Calculated properties

strontium calcium arsenide SrCa2As2 (P-3m1, trigonal), 600 K; r2SCAN+rVV10; frequency at 50% cumulative lattice thermal conductivity: 57 1/cm; frequency at 90% cumulative lattice thermal conductivity: 115 1/cm
barium nickel neptunium oxide BaNiNpO6 (C2, monoclinic), 600 K; r2SCAN+U; frequency at 50% cumulative lattice thermal conductivity: 49 1/cm; frequency at 90% cumulative lattice thermal conductivity: 257 1/cm
LaNiO2(O2) (P-1), at 300 K; r2SCAN+U; frequency at 50% cumulative lattice thermal conductivity: 70 1/cm; frequency at 90% cumulative lattice thermal conductivity: 205 1/cm
copper indium tin sulfide CuIn4SnS8 (R3m, rhombohedral), 300 K; DFT (r2SCAN); frequency at 50% cumulative lattice thermal conductivity: 29 1/cm; frequency at 90% cumulative lattice thermal conductivity: 100 1/cm
Sr2PbZrO6 (P21/c), at 600 K; DFT (r2SCAN); frequency at 50% cumulative lattice thermal conductivity: 52 1/cm; frequency at 90% cumulative lattice thermal conductivity: 227 1/cm
Ba2NiZrS5 (Cmc21), at 300 K; r2SCAN+rVV10; frequency at 50% cumulative lattice thermal conductivity: 41 1/cm; frequency at 90% cumulative lattice thermal conductivity: 104 1/cm
FeCo2B (Pnma), at 300 K; DFT (r2SCAN); frequency at 50% cumulative lattice thermal conductivity: 99 1/cm; frequency at 90% cumulative lattice thermal conductivity: 209 1/cm
LaMo3(BO3)4 (R32, rhombohedral), 300 K; r2SCAN+U; frequency at 50% cumulative lattice thermal conductivity: 72 1/cm; frequency at 90% cumulative lattice thermal conductivity: 190 1/cm
Zn3P2S8 (P-4n2, tetragonal), 300 K; DFT (r2SCAN); frequency at 50% cumulative lattice thermal conductivity: 40 1/cm; frequency at 90% cumulative lattice thermal conductivity: 70 1/cm
Ca2Sb2O7 (Fd-3m), at 300 K; DFT (r2SCAN); frequency at 50% cumulative lattice thermal conductivity: 80 1/cm; frequency at 90% cumulative lattice thermal conductivity: 217 1/cm
Cu2Al2TeS3 (C2, monoclinic), 600 K; DFT (r2SCAN); frequency at 50% cumulative lattice thermal conductivity: 33 1/cm; frequency at 90% cumulative lattice thermal conductivity: 60 1/cm
strontium indium rhodium oxide Sr3InRhO6 (R-3c, rhombohedral), 300 K; DFT (r2SCAN); frequency at 50% cumulative lattice thermal conductivity: 68 1/cm; frequency at 90% cumulative lattice thermal conductivity: 188 1/cm